First-principles data

CsLiSe3Th in No. 63 was studied in r²SCAN, where its unit cell volume equals 769.7 Å³, its number of formula units Z equals 4 and its volume per atom equals 32.07 Å³.

Within DFT-LDA, InN4Y3 in No. 221 is found to have a unit-cell volume (8 atoms) of 109.2 Å³.

Ca3Cu2O5 in No. 71 was studied in AM05, where its unit cell volume equals 242.5 Å³, its number of atoms in the cell equals 20 and its volume per atom equals 12.12 Å³.

ScSi2Y in No. 38 was studied in SevenNet-0 (machine-learned potential), where its volume of the conventional unit cell (Z = 2) equals 160.4 Å³ and its volume per atom equals 20.06 Å³.

CeS2 in No. 62 was studied in r²SCAN, where its unit cell volume (24 atoms) equals 540.2 Å³ and its volume per atom equals 22.51 Å³.

Within PET-OMAD-S (machine-learned potential), AlAs2Ga2P in No. 156 is found to have a unit cell volume (6 atoms) of 131.4 Å³.

Within HSE06+D3, Al2Se5 in C2/m is found to have a unit cell volume (14 atoms) of 359.2 Å³.

GeO8SiZr2 in No. 12 was studied in GGA-PBEsol, where its conventional cell volume equals 256.9 Å³ and its number of formula units Z equals 2.

Within GGA-PBEsol, Ag2CuIn3Sn2 in Pm is found to have a unit-cell volume of 172.4 Å³, a number of atoms in the cell of 8 and a volume per atom of 21.55 Å³.

AlAs8B7 in No. 25 was studied in GFN1-xTB (tight binding) (remark: doubtful: it relaxed to a cell whose proportions differ from the given one's by over 8%), where its cell volume V (Z = 1) equals 277.6 Å³ and its volume per atom equals 17.35 Å³.

Within vdW-DF3-opt2, Se3Sn4Te in No. 6 is found to have a cell volume V of 227.4 Å³, a number of formula units Z of 1 and a volume per atom of 28.43 Å³.

Within PBE+U, Gd2PdGa12 in P4/nbm is found to have a cell volume V (30 atoms) of 584.4 Å³ and a volume per atom of 19.48 Å³.

AlGa2InP4 in No. 111 was studied in r²SCAN-L, where its unit cell volume equals 172.6 Å³, its number of formula units Z equals 1 and its volume per atom equals 21.58 Å³.

Within GGA-PBEsol, S3SeSr6Te2 in No. 5 is found to have a volume of the conventional unit cell of 725.0 Å³, a number of atoms in the cell of 24 and a volume per atom of 30.21 Å³.

I6Pb2Ru in No. 14 was studied in r²SCAN+rVV10, where its cell volume (18 atoms) equals 614.3 Å³.

Within PET-MAD-S 1.6 (machine-learned potential), ZrSi5C3Ge3 in P3m1 is found to have a cell volume V (12 atoms) of 178.2 Å³ and a volume per atom of 14.85 Å³.